Simulation summary

β2-Na₂ThF₆; r2SCAN; unit cell volume 117.5 Å³; number of formula units Z 1
ZrIr₂Pd [P4/mmm, tetragonal]; r2SCAN; volume of the unit cell 62.40 Å³; number of atoms in the cell 4
NiAu₄Sn₁₀ [R-3m, rhombohedral]; r2SCAN; unit cell volume (hexagonal axes, 45 atoms) 1089 Å³
RbAuSe [Cmcm, orthorhombic]; BEEF-vdW; unit cell volume (12 atoms) 432.7 Å³
wurtzite aluminum nitride; r2SCAN+rVV10; unit cell volume (Z = 2) 41.42 Å³; volume per atom 10.36 Å³
MgGeSb₂ [Pna2₁, orthorhombic]; PET-OMat-S+D3(BJ) (machine-learned potential); volume of the unit cell (Z = 4) 499.0 Å³
Y₂Ni₃GaSn₄ [P-4m2, tetragonal]; r2SCAN; unit cell volume (10 atoms) 197.1 Å³
ZrTi₂Ge [P4₂/n, tetragonal]; r2SCAN+rVV10; volume of the unit cell 587.8 Å³; number of atoms in the cell 32
TaMo [Pm-3m, cubic]; PBEsol; cell volume 32.61 Å³; number of atoms in the cell 2; volume per atom 16.30 Å³
Ti9Zn2Ga [P4/mmm]; r2SCAN; conventional cell volume 193.8 Å³; number of formula units Z 1
W₂SSe₃ [P-6m2, hexagonal]; LDA; unit-cell volume 227.1 Å³; number of formula units Z 2
Ti5N2 [C2/c]; PBEsol; volume of the conventional unit cell (Z = 4) 359.2 Å³
Hf₂WAl₂Ga [C2/m, monoclinic]; PET-MAD-S 1.6 (machine-learned potential); volume of the conventional unit cell 204.3 Å³; number of atoms in the cell 12
mercury(II) molybdate (HgMoO₄) [C2/c, monoclinic]; r2SCAN; unit-cell volume 330.7 Å³; number of atoms in the cell 24
KLaSrF₆ [P3, trigonal]; PET-MAD-S 1.6 (machine-learned potential) (remark: doubtful); volume of the conventional unit cell 136.5 Å³; number of atoms in the cell 9
InB₃N₄ [Pm, monoclinic]; HSE06; cell volume V 68.82 Å³; number of formula units Z 1
Rh₂CuGe [Fm-3m, cubic]; PBEsol; volume of the unit cell (Z = 4) 206.5 Å³; volume per atom 12.90 Å³
Ta₇Mo [I4/mmm, tetragonal]; r2SCAN; cell volume V (16 atoms) 283.9 Å³
LiAgAl₂Te₂Se₂ [C2, monoclinic]; HSE06; unit cell volume 428.2 Å³; number of formula units Z 2
ReMoWS9 [P3m1]; r2SCAN; volume of the conventional unit cell 324.0 Å³; number of formula units Z 1
ordered InAs₀.₇₅P₀.₂₅ [P-43m, cubic]; GFN1-xTB (tight binding); cell volume (8 atoms) 221.4 Å³
chromium gallium carbide MAX phase; r2SCAN; conventional cell volume (Z = 2) 87.07 Å³; volume per atom 10.88 Å³
Sr₃Nb₃Mo₄S₁₄F₃ [P-6, hexagonal]; r2SCAN; volume of the conventional unit cell 549.7 Å³; number of formula units Z 1
LaSeBr [R-3m]; r2SCAN+rVV10; conventional cell volume (hexagonal axes, Z = 6) 556.7 Å³
Y₅N [R-3m, rhombohedral]; r2SCAN; unit cell volume (hexagonal axes) 489.1 Å³; number of atoms in the cell 18
Sn₃CdHgSe₅ [Cm, monoclinic]; PET-MAD-S 1.6 (machine-learned potential); unit-cell volume 519.8 Å³; number of formula units Z 2
LaPt₂Ga₂ [P4/nmm, tetragonal]; PBEsol; volume of the conventional unit cell 191.0 Å³; number of formula units Z 2
Cd₄Se₃S [P-43m, cubic]; Stillinger-Weber (force field); unit-cell volume 215.6 Å³; number of formula units Z 1
Ti6PdPt [Pm-3]; PBEsol; unit cell volume 124.2 Å³; number of formula units Z 1
Ga₅Al₃N₈ [P3m1, trigonal]; PET-OMAD-S (machine-learned potential); cell volume V 176.7 Å³; number of formula units Z 1
In₅Ga₂As₃Bi₄ [R3m, rhombohedral]; AM05; unit cell volume (hexagonal axes, Z = 3) 1375 Å³
Sr6Ag5Sn [Cmmm]; r2SCAN; volume of the unit cell (Z = 2) 727.4 Å³; volume per atom 30.31 Å³